| Crystal | Symmetry | Functional | Result |
|---|---|---|---|
| Pu2RbCs3Br9 | C2/m, no. 12 | r2SCAN+U | saturation magnetisation μ_0M_s 0.19 T; DOS spin polarization at EF 100 % |
| TiRb3Cl6 | P-1, no. 2 | r2SCAN+U+rVV10 | saturation magnetisation μ_0M_s 0.038 T |
| Pt2PdNi | R3m, no. 160 | r2SCAN meta-GGA | saturation magnetisation μ_0M_s 0.39 T; DOS spin polarization at EF -20 % |
| Zr3TaCo8 | R3m | r2SCAN meta-GGA | saturation magnetisation μ_0M_s 0.65 T; DOS spin polarization at EF 39 % |
| NiMg30BiO32 | Pmmm, no. 47 | r2SCAN+U | saturation magnetisation μ_0M_s 0.019 T |
| Fr2Cu3SnF12 | R-3m | r2SCAN+U | saturation magnetisation μ_0M_s 0.039 T |
| Ga3Cr2V3 | Imm2, no. 44 | r2SCAN meta-GGA | saturation magnetisation μ_0M_s 0.24 T; DOS spin polarization at EF 16 % |
| RaCuAmS3 | Cmcm | r2SCAN meta-GGA | saturation magnetisation μ_0M_s 0.47 T; DOS spin polarization at EF 100 % |
| Nb3MnSe6 | P6_322, no. 182 | r2SCAN meta-GGA | saturation magnetisation μ_0M_s 0.24 T; DOS spin polarization at EF 44 % |
| TiMgBaF7 | P2_1/c, no. 14 | r2SCAN+U | saturation magnetisation μ_0M_s 0.088 T |
| Cu3ZrHf | Cmcm, no. 63 | r2SCAN meta-GGA | saturation magnetisation μ_0M_s 0.041 T; DOS spin polarization at EF 7 % |
| Pu3ScNa4Se8 | R-3m, no. 166 | r2SCAN+rVV10 | saturation magnetisation μ_0M_s 0.43 T |
| Mg2YLa | P4/mmm, no. 123 | r2SCAN meta-GGA | saturation magnetisation μ_0M_s 0.002 T; DOS spin polarization at EF -4 % |
| PuLa3Rb3O8 | R-3m, no. 166 | r2SCAN meta-GGA | saturation magnetisation μ_0M_s 0.15 T |
| PaH2Te | Pmmn, no. 59 | r2SCAN meta-GGA | saturation magnetisation μ_0M_s 0.19 T; DOS spin polarization at EF 100 % |
| PuCs2Cl4F2 | C2/m, no. 12 | r2SCAN+U | saturation magnetisation μ_0M_s 0.17 T |
| Ni4Co5 | I4/mmm, no. 139 | r2SCAN meta-GGA | saturation magnetisation μ_0M_s 1.44 T; DOS spin polarization at EF -70 % |
| Co4AsP3 | Pm | r2SCAN meta-GGA | saturation magnetisation μ_0M_s 0.15 T; DOS spin polarization at EF 50 % |
| Zn10Rh18FeB8 | P4/mbm, no. 127 | r2SCAN meta-GGA | saturation magnetisation μ_0M_s 0.12 T; DOS spin polarization at EF -2 % |
| PuBrCl3 | Cmcm, no. 63 | r2SCAN+rVV10 | saturation magnetisation μ_0M_s 0.31 T |
| C20H20N6NiO10 | P-1, no. 2 | r2SCAN+rVV10 | saturation magnetisation μ_0M_s 0.044 T |
| IrPt8 | I4/mmm | r2SCAN meta-GGA | saturation magnetisation μ_0M_s 0.11 T; DOS spin polarization at EF -2 % |
| U2AgCs2S6 | C2/m, no. 12 | r2SCAN+rVV10 | saturation magnetisation μ_0M_s 0.10 T |
| MnCo2S4 | P4_122, no. 91 | r2SCAN meta-GGA | saturation magnetisation μ_0M_s 0.10 T; DOS spin polarization at EF 94 % |